{"formula": "orthorhombic indium aluminum nitride (In2AlN3)", "sg": "No. 36", "xc": "HSE06, on the structure from r²SCANh", "high-frequency dielectric constant (HSE06)": 5.61}
{"formula": "OsPS", "sg": "P21/c", "xc": "HSE06, on the structure from r²SCAN+rVV10", "high-frequency dielectric constant (HSE06)": 13.58}